Computed values

B3 BeSe
functional: TASK
electron effective mass m*: 0.33 m₀